{"formula": "Eu2InAlS5", "sg": "Cm", "xc": "r2SCAN+rVV10", "cell volume V (Z = 2) [Å³]": 437.9, "volume per atom [Å³]": 24.33}
{"formula": "BaSr₅O₂S₄", "sg": "Cm, monoclinic", "xc": "SevenNet-0 (machine-learned potential)", "unit cell volume [Å³]": 605.2, "number of formula units Z": 2}
{"formula": "AsGa3N4", "sg": "R3m", "xc": "LDA", "cell volume (hexagonal axes, Z = 3) [Å³]": 292.5}
{"formula": "NbCrAlC", "sg": "P6₃mc, hexagonal", "xc": "PET-OMat-S (machine-learned potential)", "volume of the unit cell [Å³]": 104.9, "number of formula units Z": 2}
{"formula": "Mg₂TeSe", "sg": "P4̄m2, tetragonal", "xc": "r2SCAN+rVV10", "volume of the unit cell (4 atoms) [Å³]": 118.1}
{"formula": "WGeSi", "sg": "I4mm, tetragonal", "xc": "PET-MAD-S 1.6 (machine-learned potential)", "unit-cell volume (6 atoms) [Å³]": 85.07}
{"formula": "ZnNiO2", "sg": "P4/mmm", "xc": "r2SCAN+U", "volume of the unit cell (Z = 1) [Å³]": 37.72, "volume per atom [Å³]": 9.430}
{"formula": "Ti₇W₅", "sg": "Cmmm, orthorhombic", "xc": "PBEsol", "unit cell volume [Å³]": 382.5, "number of atoms in the cell": 24}
{"formula": "germanium monophosphide (GeP)", "sg": "P3̄m1, trigonal", "xc": "r2SCAN+D3(BJ)", "remark": "doubtful: it relaxed to a cell whose proportions differ from the given one's by over 8%", "cell volume (4 atoms) [Å³]": 85.50}
{"formula": "Na₆In₅SnSb₆", "sg": "P31m, trigonal", "xc": "r2SCAN", "unit cell volume [Å³]": 577.4, "number of atoms in the cell": 18}
{"formula": "Al₃B₂N₄Sb", "sg": "R3m, rhombohedral", "xc": "r2SCAN", "conventional cell volume (hexagonal axes) [Å³]": 342.2, "number of formula units Z": 3}
{"formula": "magnesium tin nitride (MgSnN₂)", "sg": "R3m, rhombohedral", "xc": "PBE", "unit cell volume (hexagonal axes) [Å³]": 173.0, "number of atoms in the cell": 12, "volume per atom [Å³]": 14.41}
{"formula": "Ag₂BrCl₃", "sg": "Pm, monoclinic", "xc": "LDA", "cell volume [Å³]": 137.5, "number of formula units Z": 1}
{"formula": "GeCuTe2", "sg": "P4/mmm", "xc": "PBEsol", "unit cell volume [Å³]": 89.61, "number of atoms in the cell": 4}
{"formula": "half-Heusler ZrPdSn", "xc": "PBEsol", "volume of the unit cell [Å³]": 251.3, "number of formula units Z": 4, "volume per atom [Å³]": 20.94}
{"formula": "NiHgAsBr", "sg": "P3m1, trigonal", "xc": "LDA", "unit-cell volume (Z = 1) [Å³]": 86.49}
{"formula": "CdSnS₂", "sg": "P4/mmm, tetragonal", "xc": "SevenNet-0 (machine-learned potential)", "unit cell volume (4 atoms) [Å³]": 91.68}
{"formula": "Ir₆Rh₆Ti₃Al", "sg": "Fmm2, orthorhombic", "xc": "HSE06", "unit-cell volume (Z = 4) [Å³]": 887.6}
{"formula": "γ-titanium monoaluminide", "xc": "WC", "conventional cell volume [Å³]": 31.70, "number of atoms in the cell": 2}
{"formula": "Cd₂OSe", "sg": "Cmc2₁, orthorhombic", "xc": "PBEsol", "unit cell volume [Å³]": 318.8, "number of formula units Z": 4}
{"formula": "K2IrO4", "sg": "C2/m", "xc": "SevenNet-0 (machine-learned potential)", "unit cell volume (14 atoms) [Å³]": 213.9, "volume per atom [Å³]": 15.28}
{"formula": "Na2InAlSe4", "sg": "I-42m", "xc": "r2SCAN", "conventional cell volume [Å³]": 388.5, "number of formula units Z": 2}
{"formula": "C₉H₁₀NO₁₂Tb", "sg": "P1̄, triclinic", "xc": "r2SCAN+rVV10", "conventional cell volume (Z = 2) [Å³]": 645.5, "volume per atom [Å³]": 9.780}
{"formula": "C₂₆H₁₂Se₈", "sg": "P1̄, triclinic", "xc": "rVV10", "cell volume (Z = 2) [Å³]": 1253}